First-principles data

Formula, Space group, Theory, Result
FePd6Au, C2/m, r²SCAN, conventional cell volume 239.7 Å³; number of formula units Z 2
Mg2SnTiO6, P4/mmm, GGA-PBE, cell volume 122.3 Å³; number of formula units Z 1; volume per atom 12.23 Å³
K2Ag2ThS4, C2/m, HSE, cell volume V (18 atoms) 458.7 Å³
HfPtS4, P-4m2, SevenNet-0 (machine-learned potential), unit cell volume (Z = 1) 115.2 Å³; volume per atom 19.20 Å³
V2TiReS8, Pmm2, rVV10, volume of the conventional unit cell 218.8 Å³; number of formula units Z 1; volume per atom 18.23 Å³
niningerite (magnesium monosulfide), -, SCAN, unit cell volume (8 atoms) 140.4 Å³
ZrZnCu, P-6m2, r2SCAN+rVV10, volume of the conventional unit cell 46.95 Å³; number of formula units Z 1
LiYTi2O6, R3, r²SCAN, volume of the conventional unit cell (hexagonal axes) 351.6 Å³; number of formula units Z 3
ZrTi2N3, I4/mmm, GGA-PBEsol, unit cell volume (12 atoms) 123.2 Å³
MnCrGa2, Fm-3m, LDA, volume of the unit cell 197.5 Å³; number of formula units Z 4
NbFeGa5, P4/mmm, SOGGA, cell volume V (Z = 1) 104.1 Å³
Dy2SiTe, I41/amd, r²SCAN, unit-cell volume 435.4 Å³; number of formula units Z 4
In2Al3As4Sb, I-4m2, r²SCAN, volume of the conventional unit cell 525.4 Å³; number of formula units Z 2
ZrRh5Al4, P4/mmm, SevenNet-0 (machine-learned potential), volume of the conventional unit cell (Z = 1) 143.3 Å³
Lu3Co2Si3, Cmcm, GGA-PBE, unit cell volume 547.2 Å³; number of atoms in the cell 32
KGaTe2, Cccm, r²SCAN, unit cell volume (16 atoms) 582.1 Å³